In3Se2S2 (R-3m) by DFT-r2SCAN => shear modulus 14 GPa, elastic modulus 37 GPa